Computed values

[DFT-r2SCAN] monoclinic KSbS2 (space group C2/c, monoclinic): cell volume = 477.6 Å³, number of atoms in the cell = 16
[DFT-r2SCAN] cubic Mg3Lu (space group Pm-3m, cubic): cell volume = 96.81 Å³, number of formula units Z = 1, volume per atom = 24.20 Å³
[DFT-PBEsol] orthorhombic SnCo2Ag (space group Pmm2, orthorhombic): cell volume V (Z = 2) = 114.2 Å³
[PBEsol+D3(BJ)] GaAl3As2Bi2 (space group Cm): unit cell volume (16 atoms) = 421.7 Å³
[DFT-r2SCAN] tetragonal W5GeB2 (space group I4/mcm, tetragonal): volume of the conventional unit cell = 412.8 Å³, number of atoms in the cell = 32
[HSEsol] tetragonal PbGeSe2 (space group P4/nmm, tetragonal): unit cell volume (Z = 2) = 202.1 Å³, volume per atom = 25.27 Å³
[r²SCAN+U] tetragonal CoCuLiF6 (space group P4_2nm, tetragonal): volume of the conventional unit cell = 190.8 Å³, number of formula units Z = 2, volume per atom = 10.60 Å³
[DFT-PBEsol] Ta2V4FeIr (space group Pm): unit-cell volume = 111.7 Å³, number of atoms in the cell = 8, volume per atom = 13.97 Å³